Crystal; Symmetry; Functional; Result
GaMn2Ti3; P4/mmm; DFT-r2SCAN; "electric field gradient Vzz at Mn 2.44 ×10²¹ V/m²; asymmetry parameter of the electric field gradient at Mn 0.00; unsigned quadrupole coupling constant (QCC) of Mn 19.5 MHz; max. NQR freq. (Mn) 5.84 MHz; electric field gradient Vzz at Ga -3.53 ×10²¹ V/m²; asymmetry parameter of the electric field gradient at Ga 0.00"
Ba2Eu2Cu2Ti2O11; P4/mmm; r2SCAN+U; "electric field gradient Vzz at Ba 5.59 ×10²¹ V/m²; asymmetry parameter of the electric field gradient at Ba 0.00; unsigned quadrupole coupling constant (QCC) of Ba 31.9 MHz; max. NQR freq. (Ba) 16.0 MHz; electric field gradient Vzz at Cu -12.1 ×10²¹ V/m²; asymmetry parameter of the electric field gradient at Cu 0.02"
PtMg3Gd3Ge2; P-62m; DFT-r2SCAN; "electric field gradient Vzz at Gd -5.55 ×10²¹ V/m²; unsigned quadrupole coupling constant (QCC) of Gd 170 MHz; max. NQR freq. (Gd) 85.8 MHz; electric field gradient Vzz at Mg 1.05 ×10²¹ V/m²; asymmetry parameter of the electric field gradient at Mg 0.74"
SrCmIO6; P-31c; DFT-r2SCAN; "electric field gradient Vzz at Sr 1.98 ×10²¹ V/m²; asymmetry parameter of the electric field gradient at Sr 0.00; unsigned quadrupole coupling constant (QCC) of Sr 14.6 MHz; max. NQR freq. (Sr) 2.43 MHz; electric field gradient Vzz at I 0.83 ×10²¹ V/m²; asymmetry parameter of the electric field gradient at I 0.03"
InIrHfMg; P4mm; DFT-r2SCAN; "electric field gradient Vzz at Mg 0.64 ×10²¹ V/m²; asymmetry parameter of the electric field gradient at Mg 0.00; unsigned quadrupole coupling constant (QCC) of Mg 3.10 MHz; max. NQR freq. (Mg) 0.931 MHz; electric field gradient Vzz at Hf 13.2 ×10²¹ V/m²; asymmetry parameter of the electric field gradient at Hf 0.00"
CaPdSi3; I4mm; DFT-r2SCAN; "electric field gradient Vzz at Ca 1.28 ×10²¹ V/m²; asymmetry parameter of the electric field gradient at Ca 0.00; unsigned quadrupole coupling constant (QCC) of Ca 1.26 MHz; max. NQR freq. (Ca) 0.271 MHz; electric field gradient Vzz at Pd -3.99 ×10²¹ V/m²; asymmetry parameter of the electric field gradient at Pd 0.00"
Zn2NiMgLa; Imm2; DFT-r2SCAN; "electric field gradient Vzz at La 4.41 ×10²¹ V/m²; asymmetry parameter of the electric field gradient at La 0.57; unsigned quadrupole coupling constant (QCC) of La 22.0 MHz; max. NQR freq. (La) 4.55 MHz; electric field gradient Vzz at Mg -0.82 ×10²¹ V/m²; asymmetry parameter of the electric field gradient at Mg 0.09"
Zn2Au4Cu5; P2/m; DFT-r2SCAN; "electric field gradient Vzz at Zn 3.30 ×10²¹ V/m²; asymmetry parameter of the electric field gradient at Zn 0.16; unsigned quadrupole coupling constant (QCC) of Zn 9.74 MHz; max. NQR freq. (Zn) 2.91 MHz"
V4FeO12; P1; r2SCAN+U; "electric field gradient Vzz at Fe 2.22 ×10²¹ V/m²; asymmetry parameter of the electric field gradient at Fe 0.77"
La6HfO12; R-3; DFT-r2SCAN; "electric field gradient Vzz at La 8.36 ×10²¹ V/m²; asymmetry parameter of the electric field gradient at La 0.52; unsigned quadrupole coupling constant (QCC) of La 41.6 MHz; max. NQR freq. (La) 8.68 MHz; electric field gradient Vzz at Hf 26.6 ×10²¹ V/m²; asymmetry parameter of the electric field gradient at Hf 0.00"
LaSiF; Cmcm; DFT-r2SCAN; "electric field gradient Vzz at La -2.03 ×10²¹ V/m²; asymmetry parameter of the electric field gradient at La 0.09; unsigned quadrupole coupling constant (QCC) of La 10.1 MHz; max. NQR freq. (La) 2.17 MHz; electric field gradient Vzz at Si 2.10 ×10²¹ V/m²; asymmetry parameter of the electric field gradient at Si 0.42"
Tl4OIBr; P2_1/m; r2SCAN+rVV10; "electric field gradient Vzz at O -0.88 ×10²¹ V/m²; asymmetry parameter of the electric field gradient at O 0.95; unsigned quadrupole coupling constant (QCC) of O 0.547 MHz; max. NQR freq. (O) 0.146 MHz; electric field gradient Vzz at I -8.11 ×10²¹ V/m²; asymmetry parameter of the electric field gradient at I 0.41"